Co1 Pd1 V2 (P4/mmm, No. 123) | r²SCAN | density of states at the Fermi level 0.83 per eV per atom
Sb2 Si1 Zr5 (I4/mcm, No. 140) | r²SCAN | density of states at the Fermi level 0.58 per eV per atom